Ca2TiPt7P3 [I-4m2] by r²SCAN -> cell volume V 437.6 Å³, number of formula units Z 2
BiSeO [I4/mmm] by mBEEF -> volume of the unit cell (12 atoms) 249.2 Å³
TiMo3N4 [P2/m] by MACE-MPA-0 (machine-learned potential) -> volume of the conventional unit cell 79.66 Å³, number of formula units Z 1
CaZnO2 [Cmcm] by SevenNet-l3i5+D3(BJ) (machine-learned potential) -> unit cell volume 199.5 Å³, number of formula units Z 4
CeThPu2P4 [P2/m] by r²SCAN -> volume of the unit cell (Z = 1) 196.4 Å³
K2MoBr4F2 [I4/mmm] by r²SCAN+rVV10 -> volume of the conventional unit cell 471.4 Å³, number of atoms in the cell 18
C6H12Cl2HgN4Te3 [P-1] by HSE06+D3 -> unit-cell volume (56 atoms) 803.2 Å³, volume per atom 14.34 Å³
brannerite-type cadmium metavanadate [C2/m] by r²SCAN -> cell volume V 214.6 Å³, number of atoms in the cell 18
Cd3ZnSe2Te2 [R3m] by LDA -> conventional cell volume (hexagonal axes) 694.3 Å³, number of formula units Z 3
ZrVSi2 [Pmc21] by PET-MAD-S 1.6 (machine-learned potential) -> conventional cell volume 123.1 Å³, number of formula units Z 2, volume per atom 15.39 Å³
Cu2MnIn [Fm-3m] by AM05 -> unit cell volume 225.9 Å³, number of atoms in the cell 16
MnNi15Zn4 [P4/mmm] by r²SCAN -> conventional cell volume (Z = 1) 220.6 Å³, volume per atom 11.03 Å³
GaAlN2 [Cm] by LDA -> unit cell volume 171.1 Å³, number of atoms in the cell 16, volume per atom 10.69 Å³
GeGaSbSe [P3m1] by LDA -> volume of the conventional unit cell 101.5 Å³, number of formula units Z 1, volume per atom 25.37 Å³
InAlO3 [R3c] by r²SCAN -> unit cell volume (hexagonal axes) 305.3 Å³, number of formula units Z 6, volume per atom 10.18 Å³
WVS4 [P-6m2] by PBE+D3(BJ) -> unit cell volume 101.7 Å³, number of formula units Z 1